DFT results

When MoPt4 (R-3m) is calculated with PBEsol+DMFT, the electronic heat capacity coefficient γ is 12.110 mJ/(mol K²). When Ba5Sn2As (I4/mcm) is calculated with r²SCAN, the energy above hull is 77 meV/atom, the cohesive energy is 3.33 eV/atom, the states at Fermi level is 0.04 per eV per atom, the unenhanced Sommerfeld coefficient is 0.72 mJ/(mol K²), the density is 5.05 g/cm³ and the formation energy with spin-orbit coupling is -0.884 eV/atom. When Mg4W2O9 (C2/c) is calculated with r2SCAN+U, the isochoric heat capacity (50 K) is 27 J/(mol K), the isochoric heat capacity (100 K) is 93 J/(mol K), the isochoric heat capacity (200 K) is 213 J/(mol K), the isochoric heat capacity (298 K) is 278 J/(mol K), the isochoric heat capacity (600 K) is 344 J/(mol K) and the isochoric heat capacity (1000 K) is 363 J/(mol K). When α-MoO3 is calculated with r2SCAN+rVV10, the vibrational entropy (50 K) is 5.2 J/(mol K), the vibrational entropy (100 K) is 18.4 J/(mol K), the vibrational entropy (200 K) is 48.8 J/(mol K), the vibrational entropy (298 K) is 74.8 J/(mol K), the vibrational entropy (600 K) is 132.0 J/(mol K) and the vibrational entropy (1000 K) is 179.2 J/(mol K). Experimentally, it has a standard entropy of 77.7 J/(mol K) (orthorhombic, 298 K).